compound	symmetry	theory	bulk modulus [GPa]
rhombohedral Zr2CuAl3	R-3m	r2SCAN meta-GGA	124
triclinic C7H17EuO11	P-1	r2SCAN+rVV10	31
CH8N4O4S	P-1	r2SCAN+rVV10	22
α-Cr5Al8	-	r2SCAN meta-GGA	92
orthorhombic Hf3Fe2Si3	Cmcm	r2SCAN+rVV10	162
rhombohedral sodium hexafluoroantimonate(V)	R-3	r2SCAN+rVV10	18
monoclinic potassium lithium yttrium fluoride	P2_1/c	r2SCAN meta-GGA	56
orthorhombic BaCa5Zn6	Cmmm	r2SCAN meta-GGA	33
La3Co4Ge4	I4/mmm	r2SCAN meta-GGA	67
tetragonal Ir2ReO6	P4_2/mnm	DFT (PBEsol)	293
Mo3IrB3	Cmcm	r2SCAN meta-GGA	324
hexagonal Ti6AlSn	P-6m2	r2SCAN meta-GGA	124
monoclinic Si8BC6N	P2_1/m	r2SCAN meta-GGA	212
RhPdZnAl	P4mm	r2SCAN meta-GGA	185
orthorhombic CuZnGa2	Cmcm	HSE06 hybrid DFT	77
triclinic Ni3Pd5Se2	P1	r2SCAN meta-GGA	154